Simulation summary

compound; symmetry; case; method; remark; result; experiment
La4P2SeBr; P2/m, No. 10; -; r²SCAN+rVV10; -; "electric field gradient V_zz at Se 1.88 ×10²¹ V/m²; Se-site field-gradient asymmetry parameter 0.73; electric field gradient V_zz at Br -0.77 ×10²¹ V/m²; Br-site field-gradient asymmetry parameter 0.86; Br quadrupolar coupling magnitude 5.76 MHz; highest pure quadrupole resonance frequency of bromine 3.21 MHz"; -
Pb4Zr3TiO12 (PZT 75/25); I4mm, No. 107; Ti_Zr + Zr_Ti antisite pair, charge: 0; DFT-r2SCAN; Another defect let the crystal relax to a form that is 3 meV per atom lower, so the crystal is unstable at 0 K, and these numbers are for the undistorted form; total energy change on exchanging the positions of two nearby atoms -0.13 eV; -
Sn2AuCuLa; P4/nmm, No. 129; -; DFT-r2SCAN; -; "⟨q_Bader⟩(La) 1.55 e; ⟨q_Bader⟩(Cu) -0.48 e; ⟨q_Bader⟩(Au) -0.90 e; ⟨q_Bader⟩(Sn) -0.09 e"; -
Nb2S5; Pmma, No. 51; -; MACE-MPA-0 (machine-learned potential); -; wavenumber of the lowest-lying optical phonon at the Brillouin zone centre (negative if imaginary) -123.7 cm⁻¹; -
ZnCdSiGeAs4; I-4, No. 82; -; DFT-PBEsol; -; formation energy -0.10 eV per atom; -
SrTiO3; P63/mmc; -; DFT-r2SCAN; -; "bandgap pressure coefficient α_P 4.1 meV/GPa; computed band gap volume deformation potential -0.67 eV; computed logarithmic volume derivative of the minimum direct bandgap -0.67 eV; B 162 GPa"; SrTiO3 (perovskite, cubic, Pm-3m): bulk modulus = 174.1 GPa (298 K, adiabatic, from single-crystal elastic constants, ultrasonic pulse)
GaBa2TeS5; Cmc2_1, No. 36; -; r²SCAN+rVV10; -; "electric field gradient V_zz at Ga -6.27 ×10²¹ V/m²; Ga-site field-gradient asymmetry parameter 0.08; Ga quadrupolar coupling magnitude 25.9 MHz; highest pure quadrupole resonance frequency of gallium 13.0 MHz; electric field gradient V_zz at Te -59.6 ×10²¹ V/m²; Te-site field-gradient asymmetry parameter 0.22"; -
half-Heusler CoNbSb; F-43m, No. 216; -; DFT-r2SCAN; -; "5p orbital population per Sb atom (occupied states) 3.6; antimony 5p band centre (filled states only, Fermi level at zero) -4.91 eV"; -
WGa4; Im-3m; -; DFT-r2SCAN; -; "⟨q_Bader⟩(W) -0.14 e; ⟨q_Bader⟩(Ga) 0.03 e"; -
CeBaTl2Se4; P2/m, No. 10; -; r²SCAN+rVV10; -; "effective electron mass in the b direction 5.1 m₀; electron effective mass along [101] 18 m₀"; -
TlBr4; C2/m; -; r²SCAN+rVV10; -; "6s orbital population per Tl atom (occupied states) 1.1; occupied Tl 6s band centre relative to the VBM -5.87 eV; 6p orbital population per Tl atom (occupied states) 1.4; 4p orbital population per Br atom (occupied states) 5.2; occupied Br 4p band centre relative to the VBM -1.71 eV"; -
TeO3 (tellurium(VI) oxide); P321, No. 150; -; r²SCAN+rVV10; -; "elastic shear modulus 118 GPa; E-modulus 279 GPa"; -
BaReN3; C2/c; -; r²SCAN shifted to the HSE06 gap; -; "zero-frequency electronic refractive index 2.43; ion-clamped dielectric constant 5.90; refractive index at 589 nm 2.62; optical anisotropy Δn in the long-wavelength limit 0.166; birefringence value (Δn) at λ = 589 nm 0.214; ν_d 8.0"; -
AuAgBaSiTe4; C2, No. 5; -; r²SCAN with spin–orbit coupling; The undoped crystal's own electrons and holes change the coefficient by 10 μV/K or more up to 10¹⁸ per cm³ at 300 K, up to 10¹⁹ at 600 K and up to 10¹⁹ at 900 K, and the second set's often at heavier doping and lower temperature too. Those values hang on the gap, and on giving electrons and holes the same relaxation time. r2SCAN usually makes a gap too narrow. HSE06 gives these bands a gap of 0.44 eV; "intrinsic carrier concentration at room temperature 1.3e+17 per cm³; intrinsic carrier concentration at 600 K 3.7e+18 per cm³; intrinsic carrier concentration at 900 K 1.4e+19 per cm³"; -
Yb2Ga; Pnma; -; DFT-r2SCAN; -; ρλ product along the least favorable axis 36.4 ×10⁻¹⁶ Ω m²; -
ZnCuMn4N2; Amm2, No. 38; -; DFT-r2SCAN; -; formation energy -0.34 eV per atom; -
Pt8Mg2As; P4/mmm, No. 123; -; DFT-r2SCAN; -; "imaginary part of the interband dielectric function at 0.5 eV 58; imaginary part of the interband dielectric function at 0.75 eV 38; imaginary part of the interband dielectric function at 1 eV 32; imaginary part of the interband dielectric function at 1.25 eV 38; imaginary part of the interband dielectric function at 1.5 eV 47; imaginary part of the interband dielectric function at 2 eV 29"; -
anorthite (CAS2); P-1, No. 2; -; DFT-r2SCAN; -; "single-crystal elastic constant C24 -3.0 GPa; single-crystal elastic constant C25 4.0 GPa; single-crystal elastic constant C26 -1.5 GPa; single-crystal elastic constant C34 -13.1 GPa; single-crystal elastic constant C35 15.1 GPa; single-crystal elastic constant C36 -11.7 GPa"; -
Ca2PdAu; P4/mmm; -; DFT-r2SCAN; metallic, and in good metals electrons carry most of the heat; "electronic part of the thermal conductivity at room temperature derived from the electrical resistivity via the W–F law 67 W/mK; ratio of bulk to shear moduli (K/G) 2.32; longitudinal elastic wave velocity (v_l) 3.59 km/s; sound velocity v_T (shear mode) 1.88 km/s; average sound velocity 2.10 km/s; θ_D 221 K; κ_min 0.51 W/mK"; -
VMgAgSO3; P1, No. 1; -; DFT-r2SCAN; -; Debye temperature from elastic constants 217.1 K; -
alpha-BFO(0001) slab; -; -; r²SCAN+U+rVV10; -; surface energy γ 1.27 J m-2; -
SnSi4C; Cm, No. 8; -; DFT-PBEsol; -; atomic volume 18.6 Å³ per atom; -
Zr2N2O; I4/mmm, No. 139; -; DFT (LDA); doubtful: it includes the strain energy of another functional's geometry; formation energy -2.43 eV per atom; -
AlBiTeO6; P312, No. 149; at T = 300 K; DFT-r2SCAN; -; "cubic anharmonic force as a percentage of the harmonic force at classical thermal displacements 13; percentage share of four-phonon interactions in the scattering of heat-conducting phonons 7; tunnelling contribution as a percentage of thermal conductivity 3"; -
rutile-type cobalt difluoride; -; neutral Va_Co, cobalt-rich environment; r²SCAN+U; -; formation energy E_f 5.24 eV; -
Mn2Tl3Cl7; I4/mmm, No. 139; -; r²SCAN+U+rVV10; -; "hole effective mass in the ab plane 9.6 m₀; c-axis hole mass m_h,c 1.9 m₀"; -
CuIrRhZr; Pmmm, No. 47; -; DFT-r2SCAN; -; "unscreened Drude plasma energy 4.45 eV; lowest principal unscreened plasma frequency 3.57 eV; lowest bulk plasmon energy 13.33 eV; solar-weighted absorptance of an optically thick sample 42 %; visible light transmittance of a 10 nm film 12 %; hyperbolic spectral bandwidth Δ(ħω) 0.00 eV"; -
MgCd4SeTe4; I-4m2, No. 119; -; DFT (LDA); -; electron band mass 0.08 m₀; -
Ga3Cu3Te4Se2; C2, No. 5; Va_Cu, crystallographic site 4c, frac. coords. [0.04, 0, 0.29]; DFT-HSE06; -; "trap level E_t − E_v (0/-) 0.03 eV; trap depth E_c − E_t (0/-) 1.28 eV"; -
CoLiF4; P2_1/c, No. 14; -; r²SCAN+U; without LO-TO splitting; highest-frequency Γ mode without LO–TO splitting 596 cm⁻¹; -
TaNbCSe2; -; sheet, two layers, parallel, Se over Se; DFT (LDA); doubtful; work function Φ 5.28 eV; -
reidite (zirconium orthosilicate); I4_1/a, No. 88; Al_Si; r²SCAN with HSE06 band edges; -; "trap level E_t − E_v (0/-) 1.01 eV; trap depth E_c − E_t (0/-) 4.97 eV"; -